First-principles data

Compound, Symmetry, Functional, Remark, Bulk modulus divided by modulus of rigidity, Longitudinal elastic wave velocity (vl) [km s⁻¹], Transverse sound velocity [km s⁻¹], Average speed of sound [km s⁻¹], TD [K], Minimum lattice thermal conductivity [W/m-K]
Pd7Zn3, C2/m, DFT (r2SCAN), "metallic, and in good metals electrons carry most of the heat", 3.69, 4.55, 2.03, 2.29, 280, 0.81
cubic CaAu4Sn, F-43m, DFT (r2SCAN), "metallic, and in good metals electrons carry most of the heat", 3.57, 3.30, 1.49, 1.68, 183, 0.46
tetragonal Sr5AgZn4, P4/mmm, DFT (r2SCAN), "metallic, and in good metals electrons carry most of the heat", 1.63, 3.38, 1.97, 2.18, 211, 0.43
Ni4CoFeS8, F-43m, DFT (r2SCAN), "metallic, and in good metals electrons carry most of the heat", 2.41, 5.41, 2.80, 3.13, 373, 0.98
rhombohedral Hf4NbC5, R-3m, DFT (r2SCAN), "metallic, and in good metals electrons carry most of the heat", 1.27, 6.71, 4.16, 4.58, 593, 1.6
monoclinic K3Nd(PO4)2, P2_1/m, DFT (r2SCAN), -, 2.18, 5.00, 2.67, 2.98, 365, 0.97
Sr2CaPd8Pt, R-3m, DFT (r2SCAN), "metallic, and in good metals electrons carry most of the heat", 2.80, 4.25, 2.09, 2.35, 262, 0.66
tetragonal Ba2Ca2BiAsO, I4mm, r²SCAN+rVV10, -, 1.52, 3.99, 2.36, 2.61, 254, 0.52
tetragonal Ag4Au4Sn, I4/mmm, DFT (r2SCAN), "metallic, and in good metals electrons carry most of the heat", 5.10, 3.26, 1.29, 1.46, 166, 0.47
orthorhombic europium(II) tetraborate (EuB4O7), Pmn2_1, DFT (r2SCAN), -, 1.25, 8.16, 5.08, 5.59, 820, 2.5
Rh4Zn2AlSn, P4/mmm, DFT (r2SCAN), "metallic, and in good metals electrons carry most of the heat", 2.09, 5.68, 3.07, 3.42, 422, 1.1
tetragonal CaMg2SbN, P4/mmm, DFT (r2SCAN), -, 1.22, 6.27, 3.92, 4.32, 486, 1.1
La2Ir4AlSn3, P-4m2, DFT (r2SCAN), "metallic, and in good metals electrons carry most of the heat", 4.46, 4.00, 1.66, 1.88, 202, 0.53
orthorhombic Bi3IrO7, Cmcm, DFT (r2SCAN), "metallic, and in good metals electrons carry most of the heat", 2.27, 4.88, 2.57, 2.87, 355, 0.96
hexagonal BaTiGe3O9, P-6c2, DFT (r2SCAN), -, 2.22, 6.17, 3.27, 3.66, 445, 1.2
monoclinic strontium scandate (SrSc2O4), C2/c, DFT (r2SCAN), -, 2.05, 7.21, 3.92, 4.37, 549, 1.5